Calculated properties

Crystal  Symmetry  Functional  Result
ThNi5  P6/mmm  r2SCAN meta-GGA  unit cell volume (6 atoms) 82.32 Å³
CaCuAs  P6_3/mmc  DFT (PBE)  cell volume V (Z = 2) 121.7 Å³; volume per atom 20.28 Å³
K4Hg2PoSe  R-3m  r2SCAN+rVV10  unit cell volume (hexagonal axes, 24 atoms) 793.2 Å³
La4Al3FeO12  Im-3m  PET-OMat-S (machine-learned potential)  unit cell volume (Z = 2) 446.1 Å³; volume per atom 11.15 Å³